orthorhombic UPd3Fr2S6 (Fmmm)
functional: r2SCAN+rVV10
remark: One compound that might be among its lowest competing phases, Fr2Pd4U6S17 (structure by analogy, space group P4/mnc, with 58 atoms in its primitive cell), went uncalculated, so the energy above the hull may be too low
energy above the convex hull: 0.0 meV atom⁻¹

rock salt zinc(II) oxide (110), 9.1 Å thick film
functional: GGA-PBEsol
specific surface energy: 1.6 J m⁻²

BaYCuS3 (Cmcm), (100) surface, ending in BaYCuS3 over BaYCuS3, from the bulk band edges
functional: HSE
surface ionization energy: 4.7 eV

orthorhombic copper germanium telluride (101) (Imm2), outermost layer 2 Te, subsurface Te
functional: r2SCAN+rVV10
work function: 5.5 eV

Y2MgZn2 (Cmmm)
functional: r²SCAN
unscreened free-carrier plasma energy ħω_p: 4.12 eV
lowest unscreened intraband plasma energy over electric-field directions: 3.77 eV
energy of the lowest plasmon mode: 12.37 eV
−ε′/ε″ (633 nm): 0.42
solar-weighted absorptance of an optically thick sample: 41 %
VLT (10 nm film): 34 %

monoclinic AlPd6Ba2Ge (C2/m)
functional: r²SCAN
abs. cross section per particle volume (small sphere in water, 400–700 nm): 18 μm²/μm³
abs. cross section per particle volume (small sphere in water, 700–1350 nm): 6.4 μm²/μm³

triclinic Rh4Ni2La3 (P-1)
functional: r²SCAN
ρλ along the worst axis: 26.5 ×10⁻¹⁶ Ω m²

Ti2Zn (P63/mmc)
functional: r²SCAN
remark: doubtful: a missing or small moment may come from starting with too little spin, or none
density of states within about 0.2 eV of the Fermi energy: 1.542 states/eV per atom
free-carrier plasma energy averaged over all directions: 3.625 eV
Drude plasma frequency for light polarized in the basal plane: 3.144 eV
Drude plasma frequency for light polarized along c: 4.434 eV
orientation-averaged ρλ product: 8.739 10⁻¹⁶ Ω m²
ρ_0λ within the basal plane: 10.68 10⁻¹⁶ Ω m²